Simulation summary

formula & space group & functional & result \\
\hline
2H-silver aluminum oxide & - & MACE-MPA-0 (machine-learned potential) & cell volume V (Z = 2) 92.15 Å³ \\
Mg16HfTi7O32 & C2 & r2SCANh & conventional cell volume (112 atoms) 1204 Å³ \\
V3Cr & Fm-3m, #225 & PBEsol & unit cell volume (Z = 4) 198.5 Å³ \\
Y4ZrScZn6 & C2/m, #12 & PBEsol & volume of the conventional unit cell 491.1 Å³; number of atoms in the cell 24 \\